Computed values

SevenNet-l3i5+D3(BJ) (machine-learned potential) predicts that HfSc2O5 (space group Cmcm) has a volume of the unit cell of 431.5 Å³ and a number of formula units Z of 4.

GGA-PBEsol predicts that RhHgO2 (space group R-3m) has a volume of the unit cell (hexagonal axes) of 169.8 Å³ and a number of formula units Z of 3.

r²SCAN predicts that Ca4C3 (space group C2/m) has a volume of the unit cell (Z = 22) of 3440 Å³.

r2SCAN+rVV10 gives SnGe7Se4Te4 (space group Pm) a volume of the unit cell of 424.6 Å³ and a number of atoms in the cell of 16.

GGA-PBEsol gives Ti4CS (space group F222) a volume of the unit cell of 359.8 Å³ and a number of atoms in the cell of 24.

mBEEF gives PbCdKCsO4 (space group P2/m) a volume of the unit cell (Z = 1) of 139.9 Å³.

BEEF-vdW gives Rb2NbCl6 (space group Fm-3m) a volume of the unit cell of 1109 Å³ and a number of atoms in the cell of 36.

r²SCAN gives MoW2Ta6 (space group C2/m) a volume of the unit cell of 309.4 Å³, a number of atoms in the cell of 18 and a volume per atom of 17.19 Å³.